DFT results

At the DFT-PBEsol level, Zr<sub>3</sub>N<sub>2</sub>O<sub>3</sub> in Cmcm, No. 63 shows a cell volume (Z = 4) of 452.6 Å³ and a volume per atom of 14.14 Å³.

According to DFT-HSE06, SnPbGe<sub>3</sub>Si<sub>3</sub> in Pm, No. 6 has a volume of the conventional unit cell of 200.4 Å³ and a number of formula units Z of 1.

According to PET-OMat-S (machine-learned potential), CaCoNiGe<sub>2</sub> in I-4m2, No. 119 has a cell volume V (10 atoms) of 165.5 Å³.

According to PET-MAD-S 1.6 (machine-learned potential), PbSrF4 in R-3m has a conventional cell volume (hexagonal axes) of 302.3 Å³, a number of formula units Z of 3 and a volume per atom of 16.80 Å³.

At the DFT-PBEsol level, KLaGeO<sub>4</sub> in P4/nmm, No. 129 shows a unit cell volume of 189.5 Å³ and a number of atoms in the cell of 14.

According to WC, Ti2AlC in R-3m has a unit cell volume (hexagonal axes, 12 atoms) of 165.9 Å³.

According to SCAN, α-CsCl in Pm-3m, No. 221 has a volume of the unit cell (2 atoms) of 69.84 Å³ and a volume per atom of 34.92 Å³.

According to DFT-r2SCAN, TbCd3 in P63/mmc has a cell volume V (8 atoms) of 185.4 Å³.

At the PET-OMat-S (machine-learned potential) level, CrSnO<sub>4</sub> in Cmmm, No. 65 shows a unit-cell volume (Z = 2) of 135.1 Å³.

According to rev-vdW-DF2, TaHf2S4Se2 in P3m1 has a unit-cell volume of 202.8 Å³ and a number of atoms in the cell of 9.

According to DFT-r2SCAN, MnZn<sub>3</sub> in Pm-3m, No. 221 (remark: not the ground state; doubtful) has a unit cell volume (Z = 1) of 55.46 Å³.

At the DFT-PBEsol level, CuSn<sub>3</sub> in P4/mmm, No. 123 shows a cell volume of 88.66 Å³ and a number of formula units Z of 1.

At the DFT-r2SCAN level, Ba<sub>3</sub>Mg<sub>2</sub>Cu<sub>2</sub>Bi<sub>4</sub> in P-3m1, No. 164 shows a volume of the unit cell (11 atoms) of 354.7 Å³.

According to PET-OMat-S (machine-learned potential), RhGa<sub>4</sub>Al in I4/mcm, No. 140 has a conventional cell volume of 408.1 Å³ and a number of formula units Z of 4.

According to r2SCAN+D3(BJ), LiO<sub>2</sub>I in Cmcm, No. 63 has a conventional cell volume (16 atoms) of 252.2 Å³.

At the DFT-HSE06 level, AgAuSe in Cmme, No. 67 shows a unit cell volume (12 atoms) of 337.1 Å³.

According to DFT-PBEsol, ScVTa<sub>2</sub>O<sub>8</sub> in P2, No. 3 has a conventional cell volume (Z = 1) of 134.2 Å³.

According to PET-OMat-S (machine-learned potential), Au<sub>8</sub>In in I4/mmm, No. 139 has a volume of the conventional unit cell of 330.2 Å³, a number of atoms in the cell of 18 and a volume per atom of 18.35 Å³.

According to DFT-r2SCAN, L21 Ni<sub>2</sub>FeAl has a cell volume V (16 atoms) of 185.6 Å³ and a volume per atom of 11.60 Å³.

According to MACE-MPA-0 (a learned potential that was trained on PBE), at its own relaxed structure and not DFT's, OsO<sub>2</sub> in P4<sub>2</sub>/mnm, No. 136 has a unit cell volume (6 atoms) of 65.22 Å³ and a volume per atom of 10.87 Å³.

According to r2SCAN+rVV10, MgZn<sub>2</sub>BeTe<sub>4</sub> in Pmn2<sub>1</sub>, No. 31 has a cell volume of 444.8 Å³ and a number of formula units Z of 2.

At the MACE-MPA-0 (machine-learned potential) level, TiRuGe in P4/nmm, No. 129 shows a cell volume V of 96.58 Å³, a number of formula units Z of 2 and a volume per atom of 16.10 Å³.

At the PET-OMat-S (machine-learned potential) level, FeAsO<sub>4</sub> in Cmcm, No. 63 shows a volume of the unit cell of 292.4 Å³, a number of formula units Z of 4 and a volume per atom of 12.18 Å³.

According to DFT-PBEsol, NbTi<sub>3</sub>Si<sub>2</sub>Ge<sub>2</sub> in Pmm2, No. 25 has a unit-cell volume (8 atoms) of 123.2 Å³.